Computed values

MEAM (force field) predicts that NiPd [P-3m1, no. 164] has a unit cell volume (Z = 2) of 52.47 Å³.
vdW-DF gives 2H-WSe2 a unit cell volume (Z = 2) of 139.6 Å³.